DFT results

Task: estimate the PBEsol+DMFT result for FeGe2 (P42/mnm).
Answer: largest screened d-shell local moment in the paramagnetic phase 0.093 μB, largest unscreened (instantaneous) d-shell local moment 1.638 μB and mass enhancement m*/m 1.264